At the HSE06 + SOC level, holes in LiBiPd2O4 [P4/nmm] shows a Seebeck coefficient α for a doping density of 1e+18/cm³ at 900 K of 641 uV/K, a Seebeck coefficient α for a doping density of 1e+19/cm³ at 900 K of 443 uV/K, a Seebeck coefficient α for a doping density of 1e+20/cm³ at 900 K of 252 uV/K and a Seebeck coefficient α for a doping density of 1e+21/cm³ at 900 K of 103 uV/K.
According to r2SCAN + SOC, free carriers (electrons) in KGeON [Pca21] has a Seebeck coefficient α for a doping density of 1e+18/cm³ at 900 K of -511 uV/K, a Seebeck coefficient α for a doping density of 1e+19/cm³ at 900 K of -315 uV/K and a Seebeck coefficient α for a doping density of 1e+20/cm³ at 900 K of -139 uV/K.
According to r2SCAN + SOC, free carriers (electrons) in NaScGe2O6 pyroxene has a Seebeck coefficient α for a doping density of 1e+18/cm³ at 900 K of -548 uV/K, a Seebeck coefficient α for a doping density of 1e+19/cm³ at 900 K of -352 uV/K and a Seebeck coefficient α for a doping density of 1e+20/cm³ at 900 K of -168 uV/K.
At the HSE06 + SOC level, holes in (H3O)LiSO4 [Pna21] (remark: The holes are so heavy that they may hop rather than move in bands, which the calculation assumes) shows a Seebeck coefficient α for a doping density of 1e+18/cm³ at 900 K of 864 uV/K, a Seebeck coefficient α for a doping density of 1e+19/cm³ at 900 K of 665 uV/K, a Seebeck coefficient α for a doping density of 1e+20/cm³ at 900 K of 467 uV/K and a Seebeck coefficient α for a doping density of 1e+21/cm³ at 900 K of 268 uV/K.
According to r2SCAN + SOC, free carriers (electrons) in skutterudite iridium triarsenide (remark: The undoped crystal's own electrons and holes change the coefficient by 10 μV/K or more up to 10¹⁹ per cm³ at 600 K and up to 10¹⁹ at 900 K, and the second set's often at heavier doping and lower temperature too. Those values, of which some even have their sign reversed, hang on the gap, and on giving electrons and holes the same relaxation time. r2SCAN usually makes a gap too narrow. HSE06 gives these bands a gap of 0.78 eV) has a Seebeck coefficient α for a doping density of 1e+18/cm³ at 900 K of 145 uV/K, a Seebeck coefficient α for a doping density of 1e+19/cm³ at 900 K of -148 uV/K, a Seebeck coefficient α for a doping density of 1e+20/cm³ at 900 K of -366 uV/K and a Seebeck coefficient α for a doping density of 1e+21/cm³ at 900 K of -183 uV/K.
According to HSE06 + SOC, positive charge carriers (holes) in baddeleyite titanium dioxide has a Seebeck coefficient α for a doping density of 1e+18/cm³ at 900 K of 800 uV/K, a Seebeck coefficient α for a doping density of 1e+19/cm³ at 900 K of 601 uV/K, a Seebeck coefficient α for a doping density of 1e+20/cm³ at 900 K of 404 uV/K and a Seebeck coefficient α for a doping density of 1e+21/cm³ at 900 K of 211 uV/K.
At the r2SCAN + SOC level, positive charge carriers (holes) in MgSb4Te7 [P-3m1] (remark: The undoped crystal's own electrons and holes change the coefficient by 10 μV/K or more up to 10¹⁸ per cm³ at 300 K, up to 10¹⁹ at 600 K and up to 10²⁰ at 900 K, and the second set's often at heavier doping and lower temperature too. Those values, of which some even have their sign reversed, hang on the gap, and on giving electrons and holes the same relaxation time. r2SCAN can close a real gap. HSE06 gives these bands a gap of 0.12 eV) shows a Seebeck coefficient α for a doping density of 1e+20/cm³ at 900 K of 154 uV/K.
At the r2SCAN + SOC level, positive charge carriers (holes) in ordered Ba0.5Sr0.5Te2 [P4/nbm] (remark: The undoped crystal's own electrons and holes change the coefficient by 10 μV/K or more up to 10¹⁸ per cm³ at 600 K and up to 10¹⁹ at 900 K, and the second set's often at heavier doping and lower temperature too. Those values hang on the gap, and on giving electrons and holes the same relaxation time. r2SCAN usually makes a gap too narrow. HSE06 gives these bands a gap of 0.94 eV) shows a Seebeck coefficient α for a doping density of 1e+18/cm³ at 900 K of 29 uV/K, a Seebeck coefficient α for a doping density of 1e+19/cm³ at 900 K of 266 uV/K, a Seebeck coefficient α for a doping density of 1e+20/cm³ at 900 K of 179 uV/K and a Seebeck coefficient α for a doping density of 1e+21/cm³ at 900 K of 63 uV/K.
According to HSE06 + SOC, free carriers (electrons) in Lu(SeO3)F [P21/m] has a Seebeck coefficient α for a doping density of 1e+18/cm³ at 900 K of -711 uV/K, a Seebeck coefficient α for a doping density of 1e+19/cm³ at 900 K of -513 uV/K, a Seebeck coefficient α for a doping density of 1e+20/cm³ at 900 K of -317 uV/K and a Seebeck coefficient α for a doping density of 1e+21/cm³ at 900 K of -139 uV/K.
According to r2SCAN + SOC, positive charge carriers (holes) in PuBr3-type neodymium bromide has a Seebeck coefficient α for a doping density of 1e+18/cm³ at 900 K of 675 uV/K, a Seebeck coefficient α for a doping density of 1e+19/cm³ at 900 K of 477 uV/K, a Seebeck coefficient α for a doping density of 1e+20/cm³ at 900 K of 284 uV/K and a Seebeck coefficient α for a doping density of 1e+21/cm³ at 900 K of 121 uV/K.
At the r2SCAN + SOC level, positive charge carriers (holes) in Ag2InGaO4 [P-3m1] (remark: The undoped crystal's own electrons and holes change the coefficient by 10 μV/K or more up to 10¹⁸ per cm³ at 600 K and up to 10¹⁹ at 900 K, and the second set's often at heavier doping and lower temperature too. Those values, of which some even have their sign reversed, hang on the gap, and on giving electrons and holes the same relaxation time. r2SCAN usually makes a gap too narrow. HSE06 gives these bands a gap of 1.74 eV) shows a Seebeck coefficient α for a doping density of 1e+18/cm³ at 900 K of -115 uV/K, a Seebeck coefficient α for a doping density of 1e+19/cm³ at 900 K of 562 uV/K, a Seebeck coefficient α for a doping density of 1e+20/cm³ at 900 K of 454 uV/K and a Seebeck coefficient α for a doping density of 1e+21/cm³ at 900 K of 255 uV/K.
According to HSE06 + SOC, positive charge carriers (holes) in double perovskite Sr2AlSbO6 has a Seebeck coefficient α for a doping density of 1e+18/cm³ at 900 K of 827 uV/K, a Seebeck coefficient α for a doping density of 1e+19/cm³ at 900 K of 628 uV/K, a Seebeck coefficient α for a doping density of 1e+20/cm³ at 900 K of 430 uV/K and a Seebeck coefficient α for a doping density of 1e+21/cm³ at 900 K of 234 uV/K.